Simulation summary

When rhombohedral calcium titanium phosphate (CaTi4(PO4)6) [R-3] (temp. 300 K) is calculated with DFT-r2SCAN, the isochoric heat capacity is 2.08 MJ/(m³ K).
We ran r2SCAN+rVV10 on lizardite (Mg3Si2O9H4) [P31m] (temp. 300 K) and found that its isochoric heat capacity is 2.55 MJ/(m³ K).
We ran DFT-r2SCAN on monoclinic Ti4Ca3SrO12 [Pm] (temp. 300 K) and found that its isochoric heat capacity is 2.87 MJ/(m³ K) and its cubic forces at classical thermal displacements percent of harmonic is 14.
When orthorhombic CdCsP3O9 [Pnma] (temp. 300 K) is calculated with DFT-r2SCAN, the isochoric heat capacity is 1.68 MJ/(m³ K).
We ran DFT-r2SCAN on monoclinic LaC2IO6 [C2/c] (temp. 300 K) and found that its isochoric heat capacity is 1.80 MJ/(m³ K).